Computed values

formula	symmetry	case	functional	remark	result
CaTi₂V₂N₅	C2/m	-	GGA-PBEsol	-	mean atomic volume 9.7 Å^3/atom
Mn7Sb2S10	C2/m	-	r2SCAN+rVV10	-	B0 53 GPa
PtCu6	R-3	neutral Cu vacancy, 28-atom cell	HSE06 hybrid DFT	-	density of states within about 0.4 eV of the Fermi energy 0.231 states/eV per atom
Na₂ZnGeBr₆	R3	-	r2SCAN+rVV10	-	Zn 3d PDOS per atom integrated over occupied states 10; VBM-referenced center of mass of the occupied Zn 3d partial DOS -6.45 eV; Ge 4s PDOS per atom integrated over occupied states 1.9; VBM-referenced center of mass of the occupied Ge 4s partial DOS -5.67 eV; Ge 4p PDOS per atom integrated over occupied states 1.7; Br 4p PDOS per atom integrated over occupied states 5.5
ScNaS₂	R3̄m	on the lattice of ScCuS2	HISS+SOC	-	calculated electronic band gap 3.76 eV
ordered AgSn₀.₅Ge₀.₅S₂	Pmn2₁	sulfur monovacancy, site 4b at 0.2 0.19 0.59	r2SCAN with HSE06 band edges	further charges may be stable	spectral width of the emission at T = 300 K (e⁻ capture, initial q = +2) 0.45 eV
CaPd₂Sn	P6₃/mmc	-	r2SCAN meta-GGA	metallic, and in good metals electrons carry most of the heat	ratio of bulk to shear moduli (K/G) 1.95; P-wave velocity VP 3.86 km/s; transverse acoustic velocity 2.13 km/s; vm 2.38 km/s; Debye characteristic temperature 257 K; minimum lattice thermal conductivity κ_min 0.60 W/(m K)
Y8Ir	P-62m	-	r2SCAN meta-GGA	-	Y 4d partial density of states at the Fermi level per eV per Y atom 0.87; Ir 5d partial density of states at the Fermi level per eV per Ir atom 0.20